DFT results

| Compound | Symmetry | Theory | Magnetic moment [μB per formula unit] |
|---|---|---|---|
| CsSc(SeO3)2 | Pnma | r2SCAN+rVV10 | 0.00 |
| K5NaCe2(SO4)6 | C2/m | r2SCAN+U | 2.00 |